- Mg3Pd3GeSb2 (P3m1): r2SCAN meta-GGA magnetic moment 0.0 μB per atom
- BaAg2In2 (I4/mmm): DFT (PBE) magnetic moment 0.0 μB per atom
- ZnTe (F-43m), start: r²SCAN: GW (G0W0@r²SCAN) calculated E_g 2.6 eV; vs lab value: band gap 2.2 eV (approximate)
- B3N2P (I-4m2): DFT (PBEsol) minimum optical phonon frequency ω_min at the Γ point (imaginary modes negative) 350.4 1/cm, direction-averaged lattice contribution to the thermal conductivity at room temperature 194.5 W/m·K, κ_L (⊥ c, 300 K) 221.3 W/m·K, orientation-averaged phonon thermal conductivity at room temperature for isotopically pure material 213.6 W/m·K
- Y3Ir8B6 (Fmmm): r2SCAN meta-GGA density ρ 13.46 g cm⁻³, cohesive energy (E_coh) 7.08 eV atom⁻¹, DOS at E_F 0.16 per eV per atom
- NaOCN (Pmn21), start: r²SCAN: GW (G0W0@r²SCAN) calculated E_g 8.5 eV
- NaLaVO4 (P4/nmm), double counting: following, kelvin: 1200: PBEsol+DMFT at 1200 K magnetic-ion contribution to the states at the poorer edge of the DMFT gap (0 if there is no gap or a wide band sets it) 0.0 %
- Ca2PbO4 (Pbam): r2SCAN meta-GGA modulus of rigidity 59 GPa, tensile modulus 152 GPa